Simulation summary

Compound, Space group, System, Functional, Result
intermetallic Mg₂CoRhGa₃, "P2/m, monoclinic", 2 + 2 superlattice, PET-OMat-S (machine-learned potential), "Voigt–Reuss–Hill shear modulus 36.01 GPa; E_VRH 94.08 GPa; Hill-averaged Poisson ratio 0.306; speed of sound (longitudinal, polycrystalline) 4.614 km s⁻¹; transverse acoustic velocity vT in polycrystalline form 2.437 km s⁻¹; ΘD (elastic) 319.1 K"
Ga₂AlB₂N₅, "R3m, rhombohedral", -, PET-MAD-S 1.6 (machine-learned potential), Voigt–Reuss–Hill shear modulus 114.6 GPa; E_VRH 296.4 GPa; second-order elastic constant C11 358.9 GPa; second-order elastic constant C12 203.7 GPa; second-order elastic constant C13 103.9 GPa; second-order elastic constant C33 632.8 GPa
thallium copper tin selenide (Tl₂Cu₂SnSe₄), "Fmm2, orthorhombic", -, DFT (PBEsol), "Voigt–Reuss–Hill shear modulus 16.27 GPa; E_VRH 42.64 GPa; Hill-averaged Poisson ratio 0.310; speed of sound (longitudinal, polycrystalline) 2.798 km s⁻¹; transverse acoustic velocity vT in polycrystalline form 1.467 km s⁻¹; ΘD (elastic) 170.1 K"
Bi₄P₂Se₃, "P3̄m1, trigonal", -, PET-MAD-S 1.6+D3(BJ) (machine-learned potential), Voigt–Reuss–Hill shear modulus 25.74 GPa; E_VRH 64.71 GPa; second-order elastic constant C11 91.35 GPa; second-order elastic constant C12 27.59 GPa; second-order elastic constant C13 28.53 GPa; second-order elastic constant C33 57.16 GPa
HfNbCN, Pmma, -, PET-MAD-S 1.6 (machine-learned potential), "Voigt–Reuss–Hill shear modulus 156.7 GPa; E_VRH 385.9 GPa; Hill-averaged Poisson ratio 0.232; speed of sound (longitudinal, polycrystalline) 6.459 km s⁻¹; transverse acoustic velocity vT in polycrystalline form 3.817 km s⁻¹; ΘD (elastic) 558.0 K"
strontium tantalum nitride (Sr₃TaN₃), "Cmcm, orthorhombic", -, DFT (PBEsol), "Voigt–Reuss–Hill shear modulus 38.45 GPa; E_VRH 98.41 GPa; Hill-averaged Poisson ratio 0.280; speed of sound (longitudinal, polycrystalline) 4.622 km s⁻¹; transverse acoustic velocity vT in polycrystalline form 2.557 km s⁻¹"
Pd4Ge, P-1, -, PET-OMat-S (machine-learned potential), "Voigt–Reuss–Hill shear modulus 36.00 GPa; E_VRH 99.88 GPa; Hill-averaged Poisson ratio 0.387; speed of sound (longitudinal, polycrystalline) 4.256 km s⁻¹; transverse acoustic velocity vT in polycrystalline form 1.825 km s⁻¹; ΘD (elastic) 247.3 K"
Li₂Sn₂BrCl₅, "P1, triclinic", -, MACE-MPA-0 (machine-learned potential), "Voigt–Reuss–Hill shear modulus 5.17 GPa; E_VRH 12.86 GPa; Hill-averaged Poisson ratio 0.245; speed of sound (longitudinal, polycrystalline) 2.227 km s⁻¹; transverse acoustic velocity vT in polycrystalline form 1.294 km s⁻¹; ΘD (elastic) 141.8 K"
PdGeSi, P4/nmm, -, MACE-MPA-0 (machine-learned potential), Voigt–Reuss–Hill shear modulus 10.98 GPa; E_VRH 31.54 GPa; second-order elastic constant C11 101.2 GPa; second-order elastic constant C12 71.24 GPa; second-order elastic constant C13 70.71 GPa; second-order elastic constant C33 118.7 GPa
Ag2InGaSSe3, P1, -, DFT (PBEsol), "Voigt–Reuss–Hill shear modulus 16.50 GPa; E_VRH 44.84 GPa; highest Γ-point phonon frequency of the simulation cell 319.6 1/cm; energy of mixing ΔE_mix (reference states: Ag₂In₂SSe₃ and Ag₂Ga₂SSe₃, both in space group C2) 0.868 meV/atom; Hill-averaged Poisson ratio 0.359; speed of sound (longitudinal, polycrystalline) 3.658 km s⁻¹"
strontium indium oxide (Sr₇In₃O₂), "Cmmm, orthorhombic", -, MACE-MPA-0 (machine-learned potential), "Voigt–Reuss–Hill shear modulus 24.19 GPa; E_VRH 59.36 GPa; Hill-averaged Poisson ratio 0.227; speed of sound (longitudinal, polycrystalline) 3.807 km s⁻¹; transverse acoustic velocity vT in polycrystalline form 2.263 km s⁻¹; ΘD (elastic) 242.8 K"
antiperovskite Y₃TlC, -, -, PET-OMat-S (machine-learned potential), Voigt–Reuss–Hill shear modulus 63.86 GPa; E_VRH 149.5 GPa; second-order elastic constant C11 167.5 GPa; second-order elastic constant C12 29.83 GPa; second-order elastic constant C44 60.73 GPa; Hill-averaged Poisson ratio 0.171
La2RhAl4Ge2, I4/mmm, -, MACE-MPA-0 (machine-learned potential), Voigt–Reuss–Hill shear modulus 51.21 GPa; E_VRH 128.5 GPa; second-order elastic constant C11 152.2 GPa; second-order elastic constant C12 55.34 GPa; second-order elastic constant C13 50.27 GPa; second-order elastic constant C33 169.0 GPa
Cd₂Zn₂SeTe₃, "Fmm2, orthorhombic", -, PET-OMAD-S (machine-learned potential), "Voigt–Reuss–Hill shear modulus 18.09 GPa; E_VRH 48.03 GPa; Hill-averaged Poisson ratio 0.328; speed of sound (longitudinal, polycrystalline) 3.501 km s⁻¹; transverse acoustic velocity vT in polycrystalline form 1.772 km s⁻¹; ΘD (elastic) 191.5 K"
In4GaP2As3, R3m, -, DFT (PBEsol), Voigt–Reuss–Hill shear modulus 30.75 GPa; E_VRH 79.09 GPa; second-order elastic constant C11 107.8 GPa; second-order elastic constant C12 40.95 GPa; second-order elastic constant C13 34.70 GPa; second-order elastic constant C33 118.4 GPa
intermetallic Ru₇Ni, "Fm3̄m, cubic", -, DFT (PBEsol), Voigt–Reuss–Hill shear modulus 192.5 GPa; E_VRH 483.2 GPa; second-order elastic constant C11 521.2 GPa; second-order elastic constant C12 232.5 GPa; second-order elastic constant C44 233.4 GPa; Hill-averaged Poisson ratio 0.255